Calculated properties

1. W2Rh4CuNi in P4/mmm, 1 + 1 superlattice: r²SCAN formation energy -0.2 eV per atom
2. CaPd2Ag4 in I4/mmm, #139: r²SCAN formation energy -0.2 eV per atom
3. BaPd3Sb in Imma, #74: r²SCAN mean Bader charge (Ba) 1.37 e, mean Bader charge (Pd) -0.47 e, mean Bader charge (Sb) 0.05 e
4. LaAgIn6 in P4/mmm: r²SCAN unscreened plasma energy of free electrons 4.10 eV, least unscreened plasma energy over polarisations 3.19 eV, lowest plasmon 11.18 eV, plasmonic quality −ε1/ε2 at 633 nm 0.16, sunlight absorbed by an opaque piece 33 %, daylight through a 10 nm film 14 %
5. P2_13 OsSi(100)/Pnma SrY2O4(001): r2SCAN+rVV10 with HSE06 band edges valence offset (film less substrate) 2.77 eV, conduction offset (film less substrate) -1.74 eV
6. K2LiVSe4 in Fddd, #70: r2SCAN+rVV10 distance to the next valence band 0.00 eV
7. CuZn2GaS4 in I-4, #82: r²SCAN magnetic moment 0.0 μB per atom
8. CaY2Ir9 in R-3m, #166: r²SCAN field gradient Vzz (Ca) 3.26 ×10²¹ V/m², field gradient's asymmetry (Ca) 0.00, quadrupole coupling size (Ca) 3.22 MHz, highest NQR line (Ca) 0.690 MHz, field gradient Vzz (Y) 3.37 ×10²¹ V/m², field gradient's asymmetry (Y) 0.00
9. ordered AlAs0.5Sb0.5 in Pmm2, #25: PBEsol bulk modulus 61 GPa
10. Ti4GeSi7 in I212121, dilute P solute: r²SCAN (remark: it replaces Ge; with a chemical potential of 0.0 eV for the replaced atom) heat of solution from its element -0.81 eV
11. P6/mmm LaCu2(0001) on R-3m GeSb2Te4(0001): r2SCAN+rVV10 shortest distance across 3.31 Å
12. RhCo6Pt in P-6m2, #187: PBEsol density of states within about 0.2 eV of the Fermi level 0.783 states/eV per atom, spin polarisation near the Fermi level -43.79 %, largest spin moment on one atom 1.798 μB